When the barium aluminum germanide Ba3Al4Ge4 (Immm) is calculated with r2SCAN, the atomic volume is 25.7 Å³ per atom.
When As4S (Pmma) is calculated with r2SCAN+rVV10, the atomic volume is 26.0 Å³ per atom.
When the chromium thorium nitride CrTh2N3 (Immm) is calculated with r2SCAN, the atomic volume is 14.6 Å³ per atom.
When AgCl2 (P21/c) is calculated with r2SCAN+rVV10, the atomic volume is 23.3 Å³ per atom.